Calculated properties

When La$_{4}$SbAs$_{2}$S (Imma, No. 74) is calculated with r²SCAN+rVV10, the unscreened plasma frequency is 3.24 eV, the root mean square (RMS) electron velocity on the Fermi surface is 6.66 ×10⁵ m/s, the figure of merit ρ$_{0λ}$ is 31.4 ×10⁻¹⁶ Ω m², the plasma frequency along the direction where it is lowest is 3.23 eV, the largest principal plasma frequency is 3.26 eV and the figure of merit ρλ along the optimal transport axis is 31.3 ×10⁻¹⁶ Ω m². When Cu$_{4}$SiP$_{10}$ (R3m, No. 160) is calculated with DFT-r2SCAN, the unscreened plasma frequency is 1.23 eV, the root mean square (RMS) electron velocity on the Fermi surface is 5.07 ×10⁵ m/s, the figure of merit ρ$_{0λ}$ is 172 ×10⁻¹⁶ Ω m², the plasma frequency along the direction where it is lowest is 1.18 eV, the largest principal plasma frequency is 1.34 eV and the figure of merit ρλ along the optimal transport axis is 169 ×10⁻¹⁶ Ω m². We ran DFT-r2SCAN on Ba12Rh2Au5 (C2/m) and found that its unscreened plasma frequency is 1.52 eV, its root mean square (RMS) electron velocity on the Fermi surface is 2.49 ×10⁵ m/s, its figure of merit ρ$_{0λ}$ is 56.7 ×10⁻¹⁶ Ω m², its plasma frequency along the direction where it is lowest is 1.48 eV, its largest principal plasma frequency is 1.56 eV and its figure of merit ρλ along the optimal transport axis is 56.0 ×10⁻¹⁶ Ω m². When barium bismuth oxide (Ba$_{10}$Bi$_{4}$O$_{3}$) (I4/mmm, No. 139) is calculated with r²SCAN+rVV10, the unscreened plasma frequency is 2.02 eV, the root mean square (RMS) electron velocity on the Fermi surface is 3.41 ×10⁵ m/s, the figure of merit ρ$_{0λ}$ is 43.6 ×10⁻¹⁶ Ω m², the plasma frequency along the direction where it is lowest is 0.86 eV, the largest principal plasma frequency is 2.39 eV and the figure of merit ρλ along the optimal transport axis is 31.4 ×10⁻¹⁶ Ω m².